Formula; Functional; Remark; Static dielectric constant
a-SiH (atomic ratio Si:H = 66:34, ρ = 2.067 g/cm³); r2SCAN; a learned potential made the glass; 12.5
amorphous Si60B22Al13Zr5 oxide; r2SCAN; a learned potential made the glass; 4.482
amorphous silicon-tellurium (20 at.% Si and 80 at.% Te); r2SCAN+rVV10; a learned potential made the glass; 20.8
a-Se0.62Ge0.28Sb0.1; r2SCAN; a learned potential made the glass; 14.347
amorphous silicon aluminum lanthanum oxynitride (Si0.71Al0.19La0.1O1.006N0.566); r2SCAN; a learned potential made the glass; 8.682
amorphous Sb24Ge18S58; r2SCAN; a learned potential made the glass; 13.525
a-Sn0.37Zn0.34Si0.29Ox; r2SCAN; a learned potential made the glass; 10.108
amorphous Zr61Si29Y10 oxide; r2SCAN; a learned potential made the glass; 14.484